Simulation summary

glassy Si71H29 (density 2.056 g/cm³) was studied in r2SCAN+rVV10 (remark: a learned potential made the glass; this method failed its lab check; its conductivities tend to be low), where its Allen-Feldman thermal conductivity (100 K) equals 0.338 W/(m K), its Allen-Feldman thermal conductivity (150 K) equals 0.432 W/(m K), its Allen-Feldman thermal conductivity (200 K) equals 0.490 W/(m K), its Allen-Feldman thermal conductivity (250 K) equals 0.526 W/(m K), its Allen-Feldman thermal conductivity (400 K) equals 0.576 W/(m K) and its Allen-Feldman thermal conductivity (500 K) equals 0.590 W/(m K).